First-principles data

r2SCAN+rVV10 predicts that TlAuTe [No. 198] has a theoretical bandgap of 0.80 eV.
In experiments on MnWO4 (P2/c), the formation enthalpy is -1305 kJ/mol (monoclinic, 298 K). r2SCAN+U predicts that MnWO₄ [No. 13] has a formation enthalpy of -2.25 eV per atom.
PBEsol gives Ir₂Sb [No. 225] an electronic DOS in a window of about ±0.2 eV centered on the Fermi energy of 0.326 states/eV per atom, a Fermi-surface average of v_F of 9.923 10⁵ m/s, a modulus of rigidity (Hill average) of 68.72 GPa, a VRH Young's modulus of 186.7 GPa, an elastic stiffness constant C11 of 322.7 GPa and an elastic stiffness constant C12 of 168.8 GPa.
PBE gives AgAlMo₂O₈ [No. 3] a formation enthalpy of -1.88 eV per atom.
GLLB-SC gives antifluorite Na₂Te (-2.4% isotropic strain within the (001) plane) an electron effective mass m* of 0.27 m_e.
r2SCAN+D3(BJ) predicts that a sheet of In2SeS [P3m1] (3 layers) (remark: doubtful) has a surface ionization potential of 6.03 eV.
LDA predicts that Cu₃Ni [No. 187] has a V/N of 10.6 Å3/atom.
PBE gives RbDyZnTe3 [Cmcm] a mass density of 5.38 g cm⁻³ and an E_hull (compound itself excluded from the hull) of -6 meV atom⁻¹.
r2SCAN predicts that SrScCl₅ [No. 139] has a net magnetization of 0.00 Bohr magnetons per atom.
r2SCAN+rVV10 predicts that LuGaH [No. 63] has a mass density of 9.49 g cm⁻³, an E_hull (compound itself excluded from the hull) of 31 meV atom⁻¹, a cohesive energy per atom of 4.01 eV per atom and a DOS at E_F of 0.31 per eV per atom.
r2SCAN predicts that CaAl₂Ge₂ [No. 164] has an electronic DOS in a window of about ±0.2 eV centered on the Fermi energy of 0.062 states/eV per atom.
PBE gives InGa₂Sb₃ [No. 119] a formation enthalpy of -0.15 eV per atom.
r2SCAN predicts that LiCu₂Si [No. 225] has a shear modulus of 63 GPa and a tensile modulus of 161 GPa.
r2SCAN gives TiFePt₂ [No. 123] a mass density of 14.28 g cm⁻³, a cohesive energy per atom of 5.94 eV per atom and a DOS at E_F of 0.37 per eV per atom.
HSE06 predicts that KBaNbO₄ [No. 39] has a theoretical smallest direct band-gap energy E_g,dir of 3.39 eV and a mass density of 5.02 g cm⁻³.
r2SCANh gives Ca₃AsBi [No. 221] a theoretical bandgap of 0.83 eV.
r2SCAN gives Nb₆AlSn [No. 200] a formation enthalpy of -0.22 eV per atom.
In the lab, K (Im-3m) shows a plasma energy of 3.72 eV (bcc, optical). PBEsol gives K [No. 229] an electronic DOS in a window of about ±0.2 eV centered on the Fermi energy of 0.751 states/eV per atom, a Fermi-surface average of v_F of 8.127 10⁵ m/s, an intraband plasma frequency ω_p (isotropic average) of 4.221 eV and a (ρλ)_avg over directions of 21.86 10⁻¹⁶ Ω m².
PBEsol gives LaHoO₂Te [No. 123] (remark: 4f levels left out) a theoretical smallest direct band-gap energy E_g,dir of 1.72 eV.
HSE06 predicts that K₂PdS₂ [No. 71] has a theoretical bandgap of 2.23 eV.
r2SCAN predicts that Ca2Cu2P2H [P-6m2] has a mass density of 4.02 g cm⁻³, an E_hull (compound itself excluded from the hull) of 19 meV atom⁻¹, a cohesive energy per atom of 3.84 eV per atom and a DOS at E_F of 0.27 per eV per atom.
HSE06 predicts that BeSiO₃ [No. 122] has a theoretical smallest direct band-gap energy E_g,dir of 7.48 eV, a mass density of 2.77 g cm⁻³ and an E_hull (compound itself excluded from the hull) of 106 meV atom⁻¹.
LDA gives ScMo₇ [No. 229] a 58.4 nm reflectivity calculated with time-dependent DFT of 27.8 %, a 30.4 nm reflectivity calculated with time-dependent DFT of 6.16 %, a TD-DFT optical penetration depth δ_p at λ = 58.4 nm of 6.6 nm and a TD-DFT optical penetration depth δ_p at λ = 30.4 nm of 4.9 nm.
HSE06 gives Hg₂P₃Cl [No. 15] a formation enthalpy of -0.27 eV per atom.
When LiYF4 (I41/a) is measured, the optical gap is 10.5 eV (host band transition energy). r2SCAN predicts that YLF (LiYF₄) has a theoretical bandgap of 8.92 eV.
r2SCAN with independent particles and G0W0's gap, at long wavelengths predicts that As₈O₁₁ [No. 1] has a static birefringence Δn (IPA) of 0.111 and a static refractive index in the independent-particle approximation of 1.88.
HSE06 predicts that Cs₂Na₂PbTe₄ [No. 132] has a theoretical bandgap of 0.98 eV.
In the lab, MnF4 (phase not stated) shows a formation enthalpy of -1108 kJ/mol (298 K). HSE06 predicts that α-MnF₄ has a formation enthalpy of -2.32 eV per atom.
r2SCAN gives TiRhAl₂ [No. 123] a B_0 of 158 GPa.
r2SCAN+U gives Mn2CrF6 [P21/c] a V/N of 13.0 Å3/atom.
r2SCAN predicts that WRe₄N [No. 156] has a formation enthalpy of -0.10 eV per atom.
r2SCAN predicts that LaZn4 [I4/mmm] has a net magnetization of 0.00 Bohr magnetons per atom.